Calculations on SrCaBiF2 [I4mm] with r2SCAN meta-GGA yield an average volume per atom of 22.0 A^3/atom. With WC, we obtain for Zr3TiS8 [P-43m] a calculated direct gap E_g,dir of 0.583 eV. With r2SCAN+rVV10, we obtain for CoPaTe2 [R3m] an E_form of -0.63 eV per atom. With SevenNet-l3i5 (machine-learned potential), we obtain for Pb2SnCdTe4 [C2/m] an E_form of -0.36 eV per atom.